At the r2SCAN+rVV10 level, CsGdSiS₄ in No. 19 (absolute temperature 300 K) shows a lattice thermal conductivity κL of an individual 100 nm crystallite along the a axis of 0.81 W/(m·K), a single-grain lattice thermal conductivity κl (b axis, 100 nm grain) of 1.3 W/(m·K) and a grain-interior phonon thermal conductivity parallel to c at 100 nm grain size of 0.41 W/(m·K).
At the hybrid DFT (HSE06) level, chromium niobium oxide (CrNb₂O₆) in No. 15 shows a magnitude of the largest Cr magnetic moment within atomic spheres of 2.98 μB.
According to DFT (r2SCAN), lanthanum zinc germanide (LaZn₂Ge₂) in No. 129 has a shortest Zn–Ge bond length of 2.44 angstrom and a shortest La–Ge bond length of 3.31 angstrom.
According to hybrid DFT (HSE06), Ca2CrO4Cl in Pbcm has a magnitude of the largest Cr magnetic moment within atomic spheres of 0.77 μB.
According to hybrid DFT (HSE06), sodium nickel oxide (Na₂NiO₃) in No. 70 has a computed smallest valence-to-conduction band separation at the same k-point of 2.70 eV and a computed band gap in the presence of spin-orbit coupling of 2.52 eV.
According to DFT (r2SCAN), bismuth magnesium indium oxide (BiMg₂InO₆) in No. 146 has an rms displacement of O along c at 298 K of 0.078 angstrom and an rms displacement of O perpendicular to c at 298 K of 0.072 angstrom.
According to hybrid DFT (HSE06), a Li-on-Hg substitution (LiHg) in copper mercury aluminum sulfide (CuHg₂AlS₄) in No. 82 (Wyckoff 2c, x = 0, y = 0.5, z = 0.25) has a transition level ε(0/−) measured from the VBM of 0.05 eV and a transition level ε(0/−) measured down from the CBM of 1.29 eV.
At the r2SCAN+rVV10 level, La4Sb3S in P2/c shows an average La Bader charge of 1.60 e, an average Sb Bader charge of -1.64 e and an average S Bader charge of -1.47 e.